Calculated properties

When As7Li2Te12 (space group No. 8) is calculated with DFT (r2SCAN), the volume is 28 Å3/atom.
We ran DFT (r2SCAN) on Fe8ScTa3 (space group No. 160) and found that its bulk modulus is 176 GPa.
When Ca2Rh3Zn (space group No. 166) is calculated with hybrid DFT (HSE06) (remark: doubtful: it includes the strain energy of another functional's geometry), the ΔEf is -0.5 eV atom⁻¹.
We ran r²SCAN+SOC on BaSrPdZn (space group R3m) (on the lattice of BaSrPdAl) and found that its calculated band-gap energy is 0.0 eV.
When Mn3S6Sb2 (space group No. 36) is calculated with hybrid DFT (HSE06), the calculated Eg (direct) is 1.91 eV.
We ran r²SCAN+rVV10 on Cu2Fr2Te4Ti (space group No. 21) and found that its Vzz(Fr) is -14.8 ×10²¹ V/m², its EFG asymmetry (Fr) is 0.03, its Vzz(Ti) is 0.34 ×10²¹ V/m², its EFG asymmetry (Ti) is 0.19, its abs(CQ) for Ti is 2.04 MHz and its highest nuclear quadrupole resonance frequency of titanium is 0.436 MHz.
We ran DFT (r2SCAN) on the (110) surface of Re25Ge4 (space group I-43m) and found that its surface formation energy is 2.8 J/m2.
We ran DFT-PBEsol on Ga2STe2 (space group Cc) and found that its largest normal-mode wavenumber at the simulation cell's Brillouin-zone center is 362.1 1/cm and its orientationally averaged effective hole mass (harmonic average) is 0.343 mₑ.
When B13C2(01-12)/HgF2(110) is calculated with r²SCAN+rVV10, the shortest nearest-neighbour distance across the interface is 1.39 Å and the interface dipole is -0.38 eV.
We ran r²SCAN+U on InO28Si8Ti7 (space group No. 5) (remark: the magnetic order is undecided) and found that its maximum magnetic moment on an individual atom is 0.74 μB and its volume magnetization μ0M is 0.02 T.
We ran DFT-PBEsol on C3Cd2N6Zn (space group No. 12) (+2% equibiaxial strain in (010), other strain components zero) and found that its lowest optical phonon frequency at Γ (imaginary shown as negative) is 81.15 1/cm, its mean high-frequency relative permittivity is 4.739 and its orientationally averaged refractive index in the long-wavelength limit is 2.177.
We ran r²SCAN + SOC on BaTaS3 (space group P63/mmc) (remark: The undoped crystal's own electrons and holes change the coefficient by 10 μV/K or more up to 10²¹ per cm³ at 300 K, up to 10²¹ at 600 K and up to 10²¹ at 900 K, and the second set's often at heavier doping and lower temperature too. Those values, of which some even have their sign reversed, hang on the overlap, and on giving electrons and holes the same relaxation time. r2SCAN can close a real gap) and found that its Seebeck coefficient at zero doping and T = 300 K is 0 uV/K, its Seebeck coefficient at zero doping and T = 600 K is 3 uV/K and its Seebeck coefficient at zero doping and T = 900 K is 4 uV/K.
When HgPb2SeTe2 (space group No. 1) is calculated with hybrid DFT (HSE06) (remark: without LO-TO splitting), the highest phonon wavenumber at q = 0 (without LO–TO splitting) is 142 1/cm.
When a neutral Ga vacancy in Dy4PdGa12 (space group Im-3m) (site 12d at 0.25 0 0.5, Ga-rich) is calculated with DFT (r2SCAN), the formation energy of the unrelaxed defect is 1.18 eV and the net magnetic moment change without the 4f contribution is 0.0 μB.
When BiRhS (space group P213) is calculated with phonons at Γ and the response to a field (r²SCAN+rVV10), the relative permittivity εr (static, AMSET input) is 31.8 and the effective PO phonon energy ħω_PO is 22 meV.
We ran DFT (r2SCAN) on CsHO5Si2 (space group No. 62) and found that its hole effective mass along c is 3.9 mₑ, its effective mass of holes in the b direction is 13 mₑ and its hole effective mass along a is 22 mₑ.
When NaRbS2 (space group No. 189) is calculated with r²SCAN+rVV10, the crystal density is 2.50 g/cm^3, the energy above the convex hull of competing phases is 90 meV per atom and the atomization energy per atom is 3.03 eV atom⁻¹.
When Ba2Co(SeO3)2Cl2 (space group Pnnm) (at 300 K) is calculated with r²SCAN+U, the median free path of the heat carriers is 9.1 nm, the median phonon group velocity (heat-carrying modes) is 2.0 km s⁻¹ and the median relaxation time τ of the heat carriers is 4.4 ps.
When LaHoPdTe3 (space group P21/m) is calculated with hybrid DFT (HSE06) (remark: 4f levels left out), the calculated Eg (direct) is 0.23 eV.
When PtW (space group No. 38) is calculated with OFR2, the volume is 15 Å3/atom.
When AgCd2O6Pa (space group No. 12) is calculated with hybrid DFT (HSE06), the calculated band-gap energy is 2.6 eV.
When urea (CH4N2O) is calculated with HSE06+D3, the electron effective mass m* is 0.78 mₑ.
When a (211)-oriented Ag2Mg4Sr surface (space group No. 136) (terminated by Mg over MgAg) is calculated with DFT (r2SCAN), the displacement of surface magnesium atoms away from the middle of the slab is -0.05 Å.
We ran r²SCAN+rVV10 on BiO4Sc (space group No. 15) and found that its volume is 12 Å3/atom.
We ran DFT (r2SCAN) on Cu2FeRh (space group No. 119) and found that its wavelength at the reflectance minimum is 550 nm and its R at the reflectance dip is 58 %.
We ran DFT (r2SCAN) on Cu6NiRh (space group No. 123) and found that its imaginary dielectric function ε2 (interband only) at 3 eV is 11 and its imaginary dielectric function ε2 (interband only) at 5 eV is 6.8.
When FeIr2 (space group No. 164) is calculated with r²SCAN+SOC, the magnetization M is 1.0 μB/atom.
We ran r²SCAN+rVV10 with HSE06 band edges on a Bi_I center in BiI5Sr4 (space group No. 12) (2c site (0, 0, 0.5), most favorable growth conditions for this defect) and found that its ΔEf(q = +2) with the Fermi energy at the VBM is 2.17 eV, its ΔEf(q = +1) with the Fermi energy at the VBM is 1.58 eV, its ΔEf(q = 0) with the Fermi energy at the VBM is 1.64 eV, its ΔEf(q = -1) with the Fermi energy at the VBM is 2.25 eV and its ΔEf(q = -2) with the Fermi energy at the VBM is 3.87 eV.
When electrons as charge carriers in Ba2HfSe4 (space group No. 139) is calculated with r²SCAN + SOC (remark: The undoped crystal's own electrons and holes change the coefficient by 10 μV/K or more up to 10¹⁸ per cm³ at 900 K, and the second set's often at heavier doping and lower temperature too. Those values hang on the gap, and on giving electrons and holes the same relaxation time. r2SCAN usually makes a gap too narrow. HSE06 gives these bands a gap of 1.12 eV), the maximum PF/τ at 300 K is 6.9 ×10¹⁰ W/(m K² s), the maximum PF/τ at 600 K is 13 ×10¹⁰ W/(m K² s) and the maximum PF/τ at 900 K is 19 ×10¹⁰ W/(m K² s).
We ran DFT (r2SCAN) on a (101)-oriented Ba4Mo3O10 surface (space group No. 139) (terminated by Ba over O, Ba and O) and found that its work function φ is 1.6 eV.
When a (01-15)-oriented N2Ti3 surface (space group No. 167) is calculated with DFT (r2SCAN), the surface formation energy is 2.6 J/m2.
We ran r²SCAN+rVV10 on AgGa3Te5 (space group P213) and found that its ΔEf is -0.2 eV atom⁻¹.